rock salt VN (No. 225)
functional: GFN1-xTB (tight binding)
conventional cell volume: 66.63 Å³
number of atoms in the cell: 8

CsCl-type LiMg
functional: PBEsol
conventional cell volume (2 atoms): 39.97 Å³

Na₂BaBr₄ (No. 63)
functional: r2SCAN+rVV10
volume of the unit cell: 843.1 Å³
number of atoms in the cell: 28

LiAg2Si (Fm-3m)
functional: r2SCAN
conventional cell volume: 243.9 Å³
number of atoms in the cell: 16
volume per atom: 15.24 Å³